Simulation summary

We ran r2SCAN meta-GGA on BiMgO3 in R3 and found that its lattice vibrational entropy at 50 K is 8.5 J/(mol K), its lattice vibrational entropy at 100 K is 27.5 J/(mol K), its lattice vibrational entropy at 200 K is 70.0 J/(mol K), its lattice vibrational entropy at 298 K is 106.5 J/(mol K), its lattice vibrational entropy at 600 K is 184.0 J/(mol K) and its lattice vibrational entropy at 1000 K is 245.5 J/(mol K).